DFT results

the study of adsorption in BEEF-vdW (on RPBE's structures) predicts that YPt$_{5}$As(001) [#123] has a BEEF-vdW ensemble standard deviation of the CO adsorption energy of 0.20 eV.